Computed values

At the r2SCAN level, Ca$_6$SiBi$_2$ in P2$_1$/c, no. 14 shows a density of 3.62 g/cm³, an energy above competing phases of 134 meV/atom and a cohesive energy of 3.08 eV/atom. At the r²SCAN+rVV10 level, Ti$_3$GeO in Pm-3m, no. 221 shows a net magnetic moment of 0.59 μB per atom.